{"compound": "Hf3Ag2In3", "space_group": "Immm", "method": "DFT-r2SCAN", "unscreened Drude plasma energy [eV]": 3.62, "smallest principal value of unscreened ħω_p [eV]": 2.74, "ħω of the lowest plasmon [eV]": 12.62, "opaque-surface solar absorptance α_sol [%]": 44, "luminous transmittance of a 10 nm thick film [%]": 21, "hyperbolic spectral bandwidth Δ(ħω) [eV]": 0.00}
{"compound": "Sr2Eu2As2O", "space_group": "No. 139", "method": "r²SCAN+rVV10", "formation energy per atom [eV per atom]": -1.91}
{"compound": "copper niobium oxide CuNbO3", "space_group": "No. 14", "system": "CB electrons", "method": "r²SCAN with spin–orbit coupling", "remark": "The undoped crystal's own electrons and holes change the coefficient by 10 μV/K or more up to 10¹⁸ per cm³ at 600 K and up to 10¹⁹ at 900 K, and the second set's often at heavier doping and lower temperature too. Those values hang on the gap, and on giving electrons and holes the same relaxation time. r2SCAN usually makes a gap too narrow. HSE06 gives these bands a gap of 1.80 eV", "Seebeck coefficient at room temperature and a carrier concentration of 1e+18 cm⁻³ [μV K⁻¹]": -553, "Seebeck coefficient at room temperature and a carrier concentration of 1e+19 cm⁻³ [μV K⁻¹]": -356, "Seebeck coefficient at room temperature and a carrier concentration of 1e+20 cm⁻³ [μV K⁻¹]": -176, "Seebeck coefficient at room temperature and a carrier concentration of 1e+21 cm⁻³ [μV K⁻¹]": -82}
{"compound": "CoGeS", "space_group": "No. 4", "method": "DFT-r2SCAN", "closest Co–S contact distance [Å]": 2.15, "closest Co–Ge contact distance [Å]": 2.31}